{"compound": "rhombohedral Zr3VTe8", "space_group": "R-3m", "system": "2D sheet, 2 ML", "method": "PBEsol+DMFT", "coefficient of the T-linear term in the electronic heat capacity [mJ/(mol K²)]": 57.67}
{"compound": "Ti2WRh", "system": "slab model of the (110) surface, thickness ~9 Å, Cr replacing the outermost Ti atoms", "method": "PBEsol+DMFT", "coefficient of the T-linear term in the electronic heat capacity [mJ/(mol K²)]": 27.800}
{"compound": "FeAlSi", "space_group": "P4/nmm", "system": "double counting: fixed, bands: pbesol, kelvin: 600", "method": "PBEsol+DMFT at 600 K with a fixed double counting", "minimum of the magnetic-ion character at the VBM and at the CBM (DMFT, 0 if gapless or if the gap is set by a wide band) [%]": 0.00, "electronic heat capacity coefficient by DMFT [mJ/(mol K²)]": 4.5}
{"compound": "CuSbSe", "space_group": "Pnma", "method": "r2SCAN meta-GGA", "energy above hull (E_hull) [meV per atom]": 0.0, "atomization energy per atom [eV atom⁻¹]": 3.16, "density of states at the Fermi energy [per eV per atom]": 0.02, "bare electronic specific heat coefficient γ [mJ/(mol K²)]": 0.15, "density [g/cm^3]": 5.90, "ΔH_f (incl. SOC) [eV atom⁻¹]": -0.164}
{"compound": "Zr2CrMnCo2", "space_group": "Cmcm", "system": "+1.5% biaxial strain in the (100) plane", "method": "PBEsol+DMFT", "coefficient of the T-linear term in the electronic heat capacity [mJ/(mol K²)]": 46.860}
{"compound": "MgCdSe2", "space_group": "I-42d", "method": "PET-OMAD-S (machine-learned potential)", "lowest zone-center optical phonon frequency (negative if imaginary) [cm-1]": 45.02, "coefficient of linear expansion at room temperature averaged over the three principal axes [×10⁻⁶ K⁻¹]": 3.623, "Grüneisen constant γ at room temperature": 0.371, "heat capacity C_p at room temperature [J/(mol K)]": 94.44, "entropy at 298.15 K [J/(mol K)]": 156.92}
{"compound": "FeGaGe", "space_group": "Fddd", "method": "PBEsol+DMFT", "coefficient of the T-linear term in the electronic heat capacity [mJ/(mol K²)]": 34.14}
{"compound": "orthorhombic La3CoGa10", "space_group": "Pmmm", "method": "r2SCAN meta-GGA", "energy above hull (E_hull) [meV per atom]": 2, "atomization energy per atom [eV atom⁻¹]": 3.82, "density of states at the Fermi energy [per eV per atom]": 0.33, "bare electronic specific heat coefficient γ [mJ/(mol K²)]": 11.1, "density [g/cm^3]": 6.83}